[MACE-MPA-0 (machine-learned potential)] Rb₂TeO₄ in I4/mmm, No. 139: lowest optical phonon at the zone centre (negative if imaginary) = 86.54 cm⁻¹
[DFT (PBEsol)] Tc₅Si₃ in I4/mcm, No. 140: shear modulus = 107 GPa, Young's modulus = 286 GPa
[r2SCAN meta-GGA] Ru2PtCuAl2 in Cmmm, neutral Al vacancy, 24-atom cell: mean outward shift of the defect site's first shell of neighbours = -0.030 Å, largest shift of a host atom = 0.136 Å
[r2SCAN+rVV10] GdHAt₂ in P6₃/mmc, No. 194: magnetic moment = 0.00 μB per atom